We ran HSE06 with spin–orbit coupling on monoclinic BiSnBS4 (P21) and found that its undoped Seebeck coefficient (best conducting, 900 K) is 808 μV/K, its undoped Seebeck coefficient (second, 900 K) is -408 μV/K and its undoped Seebeck coefficient (third, 900 K) is -479 μV/K.
When tetragonal AgInS2 is calculated with HSE06 with spin–orbit coupling, the undoped Seebeck coefficient (a, 900 K) is -590 μV/K and the undoped Seebeck coefficient (c, 900 K) is -593 μV/K.
When tetragonal B2AsP (I-42d) is calculated with r2SCAN with spin–orbit coupling, the undoped Seebeck coefficient (600 K) is -116 μV/K and the undoped Seebeck coefficient (900 K) is -46 μV/K.
When rhombohedral AlGeSe (R-3m) is calculated with r2SCAN with spin–orbit coupling (remark: The undoped crystal's own electrons and holes change the coefficient by 10 μV/K or more up to 10¹⁸ per cm³ at 900 K, and the second set's often at heavier doping and lower temperature too. Those values hang on the gap, and on giving electrons and holes the same relaxation time. r2SCAN usually makes a gap too narrow. HSE06 gives these bands a gap of 1.27 eV), the undoped Seebeck coefficient (a, 600 K) is 249 μV/K, the undoped Seebeck coefficient (a, 900 K) is 119 μV/K, the undoped Seebeck coefficient (c, 600 K) is -1099 μV/K and the undoped Seebeck coefficient (c, 900 K) is -788 μV/K.
When SrCaZnSb2 (Cmc21) is calculated with HSE06 with spin–orbit coupling, the undoped Seebeck coefficient (a, 300 K) is -549 μV/K, the undoped Seebeck coefficient (a, 600 K) is -321 μV/K, the undoped Seebeck coefficient (a, 900 K) is -241 μV/K, the undoped Seebeck coefficient (b, 300 K) is 224 μV/K, the undoped Seebeck coefficient (b, 600 K) is 150 μV/K and the undoped Seebeck coefficient (b, 900 K) is 134 μV/K.
When Heusler Ru2TiSn (Fm-3m) is calculated with r2SCAN with spin–orbit coupling (remark: The undoped crystal's own electrons and holes change the coefficient by 10 μV/K or more up to 10¹⁹ per cm³ at 300 K, up to 10¹⁹ at 600 K and up to 10²⁰ at 900 K, and the second set's often at heavier doping and lower temperature too. Those values hang on the gap, and on giving electrons and holes the same relaxation time. HSE06 gives these bands a gap of 0.66 eV), the undoped Seebeck coefficient (300 K) is 157 μV/K, the undoped Seebeck coefficient (600 K) is 90 μV/K and the undoped Seebeck coefficient (900 K) is 74 μV/K.
We ran r2SCAN with spin–orbit coupling on orthorhombic ordered In1.5Ga0.5O3 (Cmc21) (remark: The undoped crystal's own electrons and holes change the coefficient by 10 μV/K or more up to 10¹⁸ per cm³ at 900 K, and the second set's often at heavier doping and lower temperature too. Those values hang on the gap, and on giving electrons and holes the same relaxation time. r2SCAN usually makes a gap too narrow. HSE06 gives these bands a gap of 2.24 eV) and found that its undoped Seebeck coefficient (a, 900 K) is -741 μV/K, its undoped Seebeck coefficient (b, 900 K) is -746 μV/K and its undoped Seebeck coefficient (c, 900 K) is -381 μV/K.
We ran r2SCAN with spin–orbit coupling on K3BaCu7S6 (C2/m) (remark: The undoped crystal's own electrons and holes change the coefficient by 10 μV/K or more up to 10¹⁸ per cm³ at 300 K, up to 10¹⁹ at 600 K and up to 10²⁰ at 900 K, and the second set's often at heavier doping and lower temperature too. Those values, of which some even have their sign reversed, hang on the gap, and on giving electrons and holes the same relaxation time. r2SCAN usually makes a gap too narrow. HSE06 gives these bands a gap of 1.12 eV) and found that its undoped Seebeck coefficient (best conducting, 300 K) is -227 μV/K, its undoped Seebeck coefficient (best conducting, 600 K) is -136 μV/K, its undoped Seebeck coefficient (best conducting, 900 K) is -107 μV/K, its undoped Seebeck coefficient (second, 300 K) is -222 μV/K, its undoped Seebeck coefficient (second, 600 K) is -129 μV/K and its undoped Seebeck coefficient (second, 900 K) is -100 μV/K.